Task: estimate the rVV10 result for GeBi₄Te₇ (P3̄m1, #164).
Answer: unit cell volume (Z = 1) 417.4 Å³

Task: estimate the r²SCAN+rVV10 result for Y₂MnBBi (P2/c, #13).
Answer: unit cell volume 861.2 Å³ and number of formula units Z 8

Q: What does SevenNet-l3i5 (machine-learned potential) give for Sc5Co4Si (P4/mmm)?
A: The unit cell volume is 159.0 Å³ and the number of atoms in the cell is 10.

Q: What does DFT-r2SCAN give for La₂YRh₃C₆ (C2, #5)?
A: The unit cell volume (Z = 2) is 348.2 Å³ and the volume per atom is 14.51 Å³.

Q: What does DFT-r2SCAN give for stannite-type CuZn₂GaSe₄?
A: The unit cell volume (Z = 2) is 356.0 Å³ and the volume per atom is 22.25 Å³.

Task: estimate the r²SCAN+rVV10 result for Si₃PCl (P2₁/m, #11).
Answer: unit cell volume (10 atoms) 229.8 Å³

Task: estimate the DFT-r2SCAN result for Ba₃ZnTiN₄ (P4/nmm, #129).
Answer: unit cell volume (18 atoms) 346.9 Å³

Q: What does r²SCAN+U give for Cu₂Sc₂O₅ (I4₁/amd, #141)?
A: The unit cell volume (Z = 4) is 424.8 Å³.

Task: estimate the DFT-HSE06 result for Cs₂CuAlCl₅F (P2₁/m, #11).
Answer: unit cell volume (20 atoms) 777.4 Å³

Task: estimate the DFT-PBEsol result for Al₅AsSb₄ (I4̄m2, #119).
Answer: unit cell volume 556.6 Å³ and number of formula units Z 2

Q: What does r²SCAN+rVV10 give for KSmO₂ (P6₃/mmc, #194)?
A: The unit cell volume (8 atoms) is 134.8 Å³.

Task: estimate the MACE-MPA-0 (machine-learned potential) result for Sc2S2Se (I-4m2).
Answer: unit cell volume 244.0 Å³, number of formula units Z 2 and volume per atom 24.40 Å³

Task: estimate the DFT-PBE result for PrRu₃Si₂ (P6/mmm, #191).
Answer: unit cell volume (6 atoms) 100.3 Å³

Q: What does DFT-r2SCAN give for Sr₂Zn₂SiN₄ (Pc, #7)?
A: The unit cell volume (Z = 2) is 255.2 Å³.

Task: estimate the DFT-r2SCAN result for Mg₂Be₃(PO₄)₃(OH) (Ccc2, #37).
Answer: unit cell volume 1034 Å³ and number of formula units Z 4

Task: estimate the DFT-r2SCAN result for Cu4Ag (P4/nmm).
Answer: unit cell volume 126.5 Å³ and number of atoms in the cell 10